Crystal  Space group  Functional  Shear modulus [GPa]  Elastic modulus [GPa]  Poisson's coefficient ν  Theoretical density [g/cm³]  B [GPa]  Universal anisotropy index A^U
Zr2MoB2  P4/mbm  r2SCAN meta-GGA  129  319  0.23  7.25  199  0.10